First-principles data

1. Bi₃B₅O₁₂ in Pnma, lead-on-bismuth substitution (Pb_{Bi}), 4c site (0.04, 0.25, 0.19): r²SCAN+rVV10 with HSE06 band edges (remark: further charges may be stable) emission FWHM at room temperature for electron capture in charge state 0 0.80 eV